| Formula | Symmetry | Functional | Result |
|---|---|---|---|
| Ag2WO2F4 | Pbcn, No. 60 | HSE06 | theoretical minimum direct energy gap 4.27 eV; theoretical band gap with SOC 4.18 eV; theoretical smallest same-k valence-to-conduction gap with SOC 4.18 eV |
| MgFeSiO4 | Pnma, No. 62 | HSE06 | theoretical minimum direct energy gap 3.58 eV |
| Cs2Re2S5 | R-3c | rev-vdW-DF2 | theoretical minimum direct energy gap 0.96 eV |
| C12H9BrO | Cc, No. 9 | HSE06 | theoretical minimum direct energy gap 4.39 eV; theoretical band gap with SOC 4.36 eV |
| LiRa2IO6 | Fm-3m, No. 225 | HSE06 | theoretical minimum direct energy gap 4.00 eV; theoretical band gap with SOC 4.00 eV; theoretical smallest same-k valence-to-conduction gap with SOC 4.00 eV |
| BiPtSbO6 | P312 | HSE06 | theoretical minimum direct energy gap 3.30 eV |
| C11H8FNO | P-1 | HSE06 | theoretical minimum direct energy gap 3.51 eV; theoretical band gap with SOC 3.41 eV |
| elpasolite dipotassium sodium hexafluoroaluminate | - | HSE06 | theoretical minimum direct energy gap 9.51 eV; theoretical band gap with SOC 9.50 eV |
| scheelite-type sodium cerium molybdate | I-4, No. 82 | HSE06 | theoretical minimum direct energy gap 2.81 eV |
| BaCuB2O5 | C2 | HSEsol | theoretical minimum direct energy gap 4.20 eV |
| Ti4VO8 | P1, No. 1 | HSE06 | theoretical minimum direct energy gap 1.42 eV |
| LaAu2O4 | I41/a | r2SCAN | theoretical minimum direct energy gap 0.76 eV; theoretical band gap with SOC 0.67 eV |
| SrGaO(BO3) | Pccn, No. 56 | r2SCAN | theoretical minimum direct energy gap 4.58 eV |
| SrRuF5 | C2/c, No. 15 | r2SCAN | theoretical minimum direct energy gap 0.83 eV |
| CaTiF6 (calcium hexafluorotitanate) | C2/m, No. 12 | HSE06 | theoretical minimum direct energy gap 7.08 eV; theoretical band gap with SOC 7.07 eV |
| SnSiF6 | R-3m | HSE06 | theoretical minimum direct energy gap 6.70 eV; theoretical band gap with SOC 6.34 eV |